At the MACE-MPA-0 (machine-learned potential) level, GePb$_{9}$ (R3m) shows a unit cell volume (hexagonal axes, Z = 3) of 1210 Å³ and a volume per atom of 40.34 Å³.

According to SOGGA, MnCo$_{2}$Al$_{5}$ (I4/mmm) has a unit cell volume of 202.5 Å³, a number of atoms in the cell of 16 and a volume per atom of 12.66 Å³.